First-principles data

At the r²SCAN level, BaMg2Ga [Cmcm] shows a PDOS(E_F) of barium 5d orbitals per eV per atom of Ba of 0.97, a PDOS(E_F) of gallium 4s orbitals per eV per atom of Ga of 0.022 and a PDOS(E_F) of gallium 4p orbitals per eV per atom of Ga of 0.80.
At the r²SCAN level, Gd2AgHg [Fm-3m] shows a PDOS(E_F) of gadolinium 5d orbitals per eV per atom of Gd of 1.06, a PDOS(E_F) of gadolinium 4f orbitals per eV per atom of Gd of 0.052, a PDOS(E_F) of silver 4d orbitals per eV per atom of Ag of 0.072 and a PDOS(E_F) of mercury 5d orbitals per eV per atom of Hg of 0.028.
According to r²SCAN, LaNi2GeAs [P4/nmm] has a PDOS(E_F) of lanthanum 5d orbitals per eV per atom of La of 0.40, a PDOS(E_F) of lanthanum 4f orbitals per eV per atom of La of 0.092, a PDOS(E_F) of nickel 3d orbitals per eV per atom of Ni of 0.56, a PDOS(E_F) of germanium 4s orbitals per eV per atom of Ge of 0.067, a PDOS(E_F) of germanium 4p orbitals per eV per atom of Ge of 0.23 and a PDOS(E_F) of arsenic 4s orbitals per eV per atom of As of 0.023.
According to r²SCAN, CrRhIr2 [Amm2] has a PDOS(E_F) of chromium 3d orbitals per eV per atom of Cr of 0.98, a PDOS(E_F) of rhodium 4d orbitals per eV per atom of Rh of 0.83 and a PDOS(E_F) of iridium 5d orbitals per eV per atom of Ir of 0.68.
At the r²SCAN level, VAlGe [Fdd2] shows a PDOS(E_F) of vanadium 3d orbitals per eV per atom of V of 0.66, a PDOS(E_F) of aluminum 3p orbitals per eV per atom of Al of 0.069, a PDOS(E_F) of germanium 4s orbitals per eV per atom of Ge of 0.011 and a PDOS(E_F) of germanium 4p orbitals per eV per atom of Ge of 0.078.
According to r²SCAN, La2Pd12As7 [P-3] has a PDOS(E_F) of lanthanum 5d orbitals per eV per atom of La of 0.56, a PDOS(E_F) of lanthanum 4f orbitals per eV per atom of La of 0.082, a PDOS(E_F) of palladium 4d orbitals per eV per atom of Pd of 0.34, a PDOS(E_F) of arsenic 4s orbitals per eV per atom of As of 0.038 and a PDOS(E_F) of arsenic 4p orbitals per eV per atom of As of 0.45.
At the r²SCAN level, La2Pd3PtIn2 [P3m1] shows a PDOS(E_F) of lanthanum 5d orbitals per eV per atom of La of 0.55, a PDOS(E_F) of lanthanum 4f orbitals per eV per atom of La of 0.070, a PDOS(E_F) of palladium 4d orbitals per eV per atom of Pd of 0.15, a PDOS(E_F) of platinum 5d orbitals per eV per atom of Pt of 0.17, a PDOS(E_F) of indium 5s orbitals per eV per atom of In of 0.044 and a PDOS(E_F) of indium 5p orbitals per eV per atom of In of 0.61.
At the r²SCAN level, Ti3Pd6Sn [P-1] shows a PDOS(E_F) of titanium 3d orbitals per eV per atom of Ti of 1.04, a PDOS(E_F) of palladium 4d orbitals per eV per atom of Pd of 0.23, a PDOS(E_F) of tin 5s orbitals per eV per atom of Sn of 0.043 and a PDOS(E_F) of tin 5p orbitals per eV per atom of Sn of 0.42.
At the r²SCAN level, FeCoNiIr [Pmmm] shows a PDOS(E_F) of iron 3d orbitals per eV per atom of Fe of 0.48, a PDOS(E_F) of cobalt 3d orbitals per eV per atom of Co of 0.85, a PDOS(E_F) of nickel 3d orbitals per eV per atom of Ni of 0.72 and a PDOS(E_F) of iridium 5d orbitals per eV per atom of Ir of 0.80.
At the r2SCAN+rVV10 level, Tl2U2SnSe6 [C2/m] shows a PDOS(E_F) of thallium 6s orbitals per eV per atom of Tl of 0.002, a PDOS(E_F) of thallium 6p orbitals per eV per atom of Tl of 0.009, a PDOS(E_F) of uranium 6d orbitals per eV per atom of U of 0.058, a PDOS(E_F) of uranium 5f orbitals per eV per atom of U of 0.91, a PDOS(E_F) of tin 5s orbitals per eV per atom of Sn of 0.006 and a PDOS(E_F) of tin 5p orbitals per eV per atom of Sn of 0.003.
At the r²SCAN level, Zr3NiRh2 [Cmmm] shows a PDOS(E_F) of zirconium 4d orbitals per eV per atom of Zr of 0.99, a PDOS(E_F) of nickel 3d orbitals per eV per atom of Ni of 0.90 and a PDOS(E_F) of rhodium 4d orbitals per eV per atom of Rh of 0.57.
According to r²SCAN, Pd5Pt2Zn [Pbam] has a PDOS(E_F) of palladium 4d orbitals per eV per atom of Pd of 1.21, a PDOS(E_F) of platinum 5d orbitals per eV per atom of Pt of 1.44 and a PDOS(E_F) of zinc 3d orbitals per eV per atom of Zn of 0.010.
According to r²SCAN, Ti4AlGeC2 [P-6m2] has a PDOS(E_F) of titanium 3d orbitals per eV per atom of Ti of 0.61, a PDOS(E_F) of aluminum 3p orbitals per eV per atom of Al of 0.15, a PDOS(E_F) of germanium 4s orbitals per eV per atom of Ge of 0.017, a PDOS(E_F) of germanium 4p orbitals per eV per atom of Ge of 0.19 and a PDOS(E_F) of carbon 2p orbitals per eV per atom of C of 0.032.
At the r²SCAN level, Sc2AuS [Cmcm] shows a PDOS(E_F) of scandium 3d orbitals per eV per atom of Sc of 0.78, a PDOS(E_F) of gold 5d orbitals per eV per atom of Au of 0.068 and a PDOS(E_F) of sulfur 3p orbitals per eV per atom of S of 0.042.
At the r²SCAN level, Ru2WGa [Fm-3m] shows a PDOS(E_F) of ruthenium 4d orbitals per eV per atom of Ru of 0.96, a PDOS(E_F) of tungsten 5d orbitals per eV per atom of W of 1.61, a PDOS(E_F) of gallium 4s orbitals per eV per atom of Ga of 0.042 and a PDOS(E_F) of gallium 4p orbitals per eV per atom of Ga of 0.14.
According to r²SCAN, MnGeO [P1] has a PDOS(E_F) of manganese 3d orbitals per eV per atom of Mn of 0.16, a PDOS(E_F) of germanium 4s orbitals per eV per atom of Ge of 0.058, a PDOS(E_F) of germanium 4p orbitals per eV per atom of Ge of 0.26 and a PDOS(E_F) of oxygen 2p orbitals per eV per atom of O of 0.065.